crystal & space group & case & functional & result \\
\hline
ZrCa$_{2}$O$_{4}$ & Pbam & (111) facet & HSE06, as a correction to r2SCAN & surface ionization potential from the HSE06 hybrid functional 6.00 eV; depth of the HSE06 conduction band minimum below the vacuum level 0.53 eV \\
Cu2IrO5 & C2/c & - & r2SCAN & calculated E$_{g}$^SOC 0.00 eV \\
Sm$_{2}$O$_{2}$CN$_{2}$ & P-3m1 & fluorine replacing oxygen (F$_\text{O}$), in the growth that favours it most & r2SCAN with HSE06 band edges & E$_{form}$ (E$_{F}$ at midgap) -0.24 eV \\
In$_{3}$AlZn$_{2}$Ti$_{6}$ & I4mm & - & r2SCAN+SOC & DOS within ~0.4 eV of E$_{F}$ 0.833 states/eV per atom \\